compound	symmetry	case	functional	remark	result
Pd₂₁Ge₈	I4₁/a	(100) facet, top layer half a layer of Pd, then Pd and Pd	DFT (r2SCAN)	-	average surface stress (f_xx + f_yy)/2 (positive in tension) 1.6 N/m
Ta₀.₈₇Te₀.₁₃Ox glass	-	-	r2SCAN+rVV10	a learned potential made the glass	density ρ 7.047 g/cm³; tensile modulus 77.039 GPa; average number of nearest neighbors per cation 5.380; average nearest-neighbor bond length 1.951 angstrom; energy of formation ΔE_f -2.805 eV/atom